First-principles data

1. orthorhombic Sr2HfZrO6 (Pmna, No. 53): PBEsol volume of the conventional unit cell 272.0 Å³, number of atoms in the cell 20
2. orthorhombic tantalum dioxide fluoride (Imma, No. 74): HISS unit cell volume 239.7 Å³, number of formula units Z 4
3. Mg3Bi2 (Pn-3m): PBE unit cell volume (Z = 2) 319.8 Å³, volume per atom 31.98 Å³
4. CsCl-type RhIn (Pm-3m, No. 221): LDA unit cell volume (Z = 1) 31.65 Å³